Task: estimate the HSE result for TiAs2O5 (P-42_1m).
Answer: unit cell volume (Z = 2) 395.5 Å³

Task: estimate the r2SCAN+rVV10 result for VBO4 (I-4).
Answer: volume of the conventional unit cell 159.1 Å³, number of formula units Z 2 and volume per atom 13.26 Å³